Computed values

Crystal; Space group; System; Functional; Result
NbP₄O₁₂; C2/c; at 300 kelvin; r2SCAN; 100 × F_cubic/F_harmonic at classical thermal displacements 13
FeEuTeO₆; P3̄1c; at 300 kelvin; r2SCAN+U; "100 × F_cubic/F_harmonic at classical thermal displacements 15; percentage contribution of four-phonon processes to the scattering of heat-carrying phonons 3; wave-like tunneling share of κL in percent 6"
Ta₂Ca₃O₈; Cmce; at 600 kelvin; r2SCAN; "100 × F_cubic/F_harmonic at classical thermal displacements 22; percentage contribution of four-phonon processes to the scattering of heat-carrying phonons 9; wave-like tunneling share of κL in percent 23"
Cr₂AgS₄; Fd3̄m; at 300 kelvin; r2SCAN; "100 × F_cubic/F_harmonic at classical thermal displacements 20; percentage contribution of four-phonon processes to the scattering of heat-carrying phonons 8; wave-like tunneling share of κL in percent 4"
SnSrGeO₅; C2/c; at 300 kelvin; r2SCAN; "100 × F_cubic/F_harmonic at classical thermal displacements 15; percentage contribution of four-phonon processes to the scattering of heat-carrying phonons 12; wave-like tunneling share of κL in percent 10"
Mg₂Ca₂As₂O; I4/mmm; at 600 kelvin; r2SCAN; "100 × F_cubic/F_harmonic at classical thermal displacements 21; percentage contribution of four-phonon processes to the scattering of heat-carrying phonons 16; wave-like tunneling share of κL in percent 9"
Lu₂GeO₅; P2₁/c; at 300 kelvin; r2SCAN; "100 × F_cubic/F_harmonic at classical thermal displacements 15; percentage contribution of four-phonon processes to the scattering of heat-carrying phonons 8; wave-like tunneling share of κL in percent 13"
MgSr₂As₂; Cmc2₁; at 600 kelvin; r2SCAN+rVV10; "100 × F_cubic/F_harmonic at classical thermal displacements 24; percentage contribution of four-phonon processes to the scattering of heat-carrying phonons 9; wave-like tunneling share of κL in percent 11"
Ru₃W; P6̄m2; at 600 kelvin; r2SCAN; "100 × F_cubic/F_harmonic at classical thermal displacements 19; percentage contribution of four-phonon processes to the scattering of heat-carrying phonons 15; wave-like tunneling share of κL in percent 1"
Pd₂MnZn₂O₈; C2/m; at 600 kelvin; r2SCAN; "100 × F_cubic/F_harmonic at classical thermal displacements 20; percentage contribution of four-phonon processes to the scattering of heat-carrying phonons 15; wave-like tunneling share of κL in percent 9"
vacancy-ordered double perovskite PtCs₂Br₆; Fm3̄m; at 300 kelvin; r2SCAN+rVV10; "100 × F_cubic/F_harmonic at classical thermal displacements 22; percentage contribution of four-phonon processes to the scattering of heat-carrying phonons 14; wave-like tunneling share of κL in percent 11"
BaAsSe₃; P2₁/c; at 600 kelvin; r2SCAN+rVV10; "100 × F_cubic/F_harmonic at classical thermal displacements 27; percentage contribution of four-phonon processes to the scattering of heat-carrying phonons 16; wave-like tunneling share of κL in percent 30"
CrFeF₆; R3̄; at 600 kelvin; r2SCAN+U; "100 × F_cubic/F_harmonic at classical thermal displacements 26; percentage contribution of four-phonon processes to the scattering of heat-carrying phonons 16; wave-like tunneling share of κL in percent 12"
BiGeTe₃; P3̄1m; at 600 kelvin; r2SCAN+rVV10; "100 × F_cubic/F_harmonic at classical thermal displacements 28; percentage contribution of four-phonon processes to the scattering of heat-carrying phonons 15; wave-like tunneling share of κL in percent 11"
type-II clathrate Ge; Fd-3m; at 300 K; r2SCAN; "100 × F_cubic/F_harmonic at classical thermal displacements 15; percentage contribution of four-phonon processes to the scattering of heat-carrying phonons 5; wave-like tunneling share of κL in percent 1"
BiZnCa₂As; P2₁/m; at 300 kelvin; r2SCAN+rVV10; "100 × F_cubic/F_harmonic at classical thermal displacements 22; percentage contribution of four-phonon processes to the scattering of heat-carrying phonons 10; wave-like tunneling share of κL in percent 7"